Calculated properties

With r2SCAN, we obtain for InGa2CrS6 (C2/c, monoclinic) a 50 K vibrational entropy of 28 J/(mol K), a 100 K vibrational entropy of 88 J/(mol K), a 200 K vibrational entropy of 200 J/(mol K), a 298 K vibrational entropy of 284 J/(mol K), a 600 K vibrational entropy of 448 J/(mol K) and a 1000 K vibrational entropy of 573 J/(mol K).